Calculated properties

* Ti5HfN6 [P4/mmm, tetragonal]: DFT-PBEsol volume of the unit cell 116.7 Å³, number of atoms in the cell 12
* Ge2SnSiO8 [Pm, monoclinic]: DFT-PBEsol volume of the conventional unit cell 116.6 Å³, number of atoms in the cell 12
* NbRb2S3 [P-1, triclinic]: r²SCAN+rVV10 unit cell volume (Z = 2) 377.4 Å³
* PbSnO3 [R3, rhombohedral]: DFT-PBEsol cell volume V (hexagonal axes) 526.9 Å³, number of atoms in the cell 30
* InBiBa2S5 [Cmc21, orthorhombic]: DFT-HSE06 conventional cell volume (Z = 4) 995.4 Å³
* MgZn2Si3N6 [P31m]: WC volume of the unit cell 127.7 Å³, number of formula units Z 1
* C-type AlP3O9 [Cc]: DFT-r2SCAN unit cell volume (Z = 12) 1791 Å³
* Ba2TiGeO6 [Fm-3m]: PET-OMat-S (machine-learned potential) conventional cell volume (Z = 4) 512.2 Å³
* Al6B2N2AsP5 [P1, triclinic]: PET-OMat-S (machine-learned potential) cell volume (16 atoms) 257.3 Å³
* KSbO3 [R-3]: LAK volume of the conventional unit cell (hexagonal axes, 30 atoms) 462.9 Å³
* chalcopyrite AgGaS2 [I-42d]: DFT-PBE conventional cell volume (16 atoms) 353.6 Å³
* ScBaGeF [P4/nmm, tetragonal]: DFT-r2SCAN volume of the unit cell 202.4 Å³, number of atoms in the cell 8, volume per atom 25.30 Å³
* SrAg9Sn2 [R-3m]: DFT-r2SCAN unit cell volume (hexagonal axes, Z = 3) 748.4 Å³, volume per atom 20.79 Å³
* GaCr2N [R3m, rhombohedral]: DFT-PBEsol volume of the unit cell (hexagonal axes) 128.7 Å³, number of formula units Z 3
* W2Ti2HfN5 [R3m, rhombohedral]: DFT-r2SCAN volume of the unit cell (hexagonal axes) 303.8 Å³, number of formula units Z 3, volume per atom 10.13 Å³
* RuW4Ta2 [R-3m, rhombohedral]: PET-OMat-S (machine-learned potential) unit cell volume (hexagonal axes) 344.1 Å³, number of atoms in the cell 21
* PdMgSrGe2 [I-4m2, tetragonal]: DFT-r2SCAN unit-cell volume (Z = 2) 207.9 Å³
* SnAu2Mn2Mg [Imm2, orthorhombic]: N12 (remark: not the ground state; doubtful: it relaxed to a cell whose proportions differ from the given one's by over 8%) volume of the unit cell (Z = 2) 211.9 Å³, volume per atom 17.66 Å³
* Be(HCO2)2 [I-42d, tetragonal]: DFT-PBE cell volume (Z = 4) 859.3 Å³, volume per atom 23.87 Å³
* CdZn3Ir2Sr2 [Pm, monoclinic]: MACE-MPA-0 (machine-learned potential) volume of the unit cell 191.1 Å³, number of formula units Z 1, volume per atom 23.89 Å³
* SrZrTeO6 [P312]: DFT-r2SCAN cell volume (9 atoms) 133.8 Å³
* Al6SbAs5 [P3m1, trigonal]: DFT-r2SCAN unit-cell volume (12 atoms) 287.5 Å³, volume per atom 23.96 Å³
* WV3N4 [P3m1]: DFT-PBEsol volume of the conventional unit cell (8 atoms) 85.76 Å³
* PtIrSc2 [P4/mmm, tetragonal]: MACE-MPA-0 (machine-learned potential) volume of the conventional unit cell 69.27 Å³, number of atoms in the cell 4
* SnIn2Ca [I4/mmm, tetragonal]: DFT-r2SCAN volume of the unit cell 210.0 Å³, number of atoms in the cell 8, volume per atom 26.25 Å³
* BiNbTi2Zr4 [Amm2, orthorhombic]: DFT-HSE06 volume of the unit cell 338.0 Å³, number of atoms in the cell 16
* CuSr2P2O8 [C2/m, monoclinic]: DFT-r2SCAN unit cell volume 370.0 Å³, number of atoms in the cell 26
* AlGaSb2 [P-4m2, tetragonal]: r²SCAN+rVV10 conventional cell volume 115.3 Å³, number of atoms in the cell 4
* Ti2ZrHfSi8 [Pm, monoclinic]: DFT-PBEsol unit cell volume (12 atoms) 180.9 Å³
* CrMnMg30O32 [P4/mmm, tetragonal]: r²SCAN+U unit cell volume 601.6 Å³, number of atoms in the cell 64
* CoLa3Sb [Pm-3m, cubic]: MACE-MPA-0 (machine-learned potential) cell volume V (5 atoms) 144.4 Å³
* AuPdNpGe2 [I-4m2, tetragonal]: DFT-PBE unit cell volume (10 atoms) 195.1 Å³